DFT results

BaPd3Sn2 (P6mm) by DFT (r2SCAN) -> width of hyperbolic range 0.00 eV, mean interband ε2 from 800 to 2500 nm 32
NiRh2Al3 (P4/mmm, No. 123) by DFT (r2SCAN) -> width of hyperbolic range 0.00 eV, mean interband ε2 from 800 to 2500 nm 30
Y8SiSe4S3 (R-3m, No. 166) by DFT (r2SCAN) -> width of hyperbolic range 0.00 eV, mean interband ε2 from 800 to 2500 nm 15
TaRu3 (I4/mmm, No. 139) by DFT (r2SCAN) -> width of hyperbolic range 0.00 eV, mean interband ε2 from 800 to 2500 nm 64
SrPt2Al9 (I41/amd, No. 141) by DFT (r2SCAN) -> width of hyperbolic range 0.00 eV, mean interband ε2 from 800 to 2500 nm 56
Pu2TcIn (P4/mmm, No. 123) by DFT (r2SCAN) -> width of hyperbolic range 0.00 eV, mean interband ε2 from 800 to 2500 nm 59
HfZrNbPd (P4mm, No. 99) by DFT (r2SCAN) -> width of hyperbolic range 0.00 eV, mean interband ε2 from 800 to 2500 nm 49
CuZnAl (P21/m, No. 11) by DFT (r2SCAN) -> width of hyperbolic range 0.00 eV, mean interband ε2 from 800 to 2500 nm 70
Y2Cu2GeSi (P-6m2, No. 187) by DFT (r2SCAN) -> width of hyperbolic range 0.18 eV, mean interband ε2 from 800 to 2500 nm 29
Ga5Sn (Cmmm) by DFT (r2SCAN) -> width of hyperbolic range 0.00 eV, mean interband ε2 from 800 to 2500 nm 55
TiW5 (Cmmm, No. 65) by DFT (r2SCAN) -> width of hyperbolic range 0.00 eV, mean interband ε2 from 800 to 2500 nm 39
Fe5Si (Cmmm) by DFT (r2SCAN) -> width of hyperbolic range 0.00 eV, mean interband ε2 from 800 to 2500 nm 39
Ni5RuGa6 (Cmmm, No. 65) by DFT (r2SCAN) -> width of hyperbolic range 0.00 eV, mean interband ε2 from 800 to 2500 nm 30
Mg2AgAu (P4/mmm, No. 123) by DFT (r2SCAN) -> width of hyperbolic range 0.00 eV, mean interband ε2 from 800 to 2500 nm 29
Ca2Pd4CuGa3 (P-4m2, No. 115) by DFT (r2SCAN) -> width of hyperbolic range 0.00 eV, mean interband ε2 from 800 to 2500 nm 41
ScZr3Al2 (Pnma, No. 62) by DFT (r2SCAN) -> width of hyperbolic range 0.00 eV, mean interband ε2 from 800 to 2500 nm 43